Ba₄NTe₂ (space group I4/mmm); r²SCAN+rVV10; mean net atomic charge of Ba from Bader analysis: 1.24 e; mean net atomic charge of N from Bader analysis: -1.87 e; mean net atomic charge of Te from Bader analysis: -1.55 e
Na₄TlCe₃S₈ (space group R3̄m); DFT-r2SCAN; mean net atomic charge of Na from Bader analysis: 0.87 e; mean net atomic charge of Tl from Bader analysis: 0.81 e; mean net atomic charge of Ce from Bader analysis: 1.93 e; mean net atomic charge of S from Bader analysis: -1.26 e
Ag₃O₂(SeO₄) (space group Cmc2₁); DFT-r2SCAN; mean net atomic charge of Ag from Bader analysis: 1.01 e; mean net atomic charge of Se from Bader analysis: 2.90 e; mean net atomic charge of O from Bader analysis: -0.99 e
Na2MnRh2S6 (space group C2/m); DFT-r2SCAN; mean net atomic charge of Na from Bader analysis: 0.86 e; mean net atomic charge of Mn from Bader analysis: 1.36 e; mean net atomic charge of Rh from Bader analysis: 0.64 e; mean net atomic charge of S from Bader analysis: -0.73 e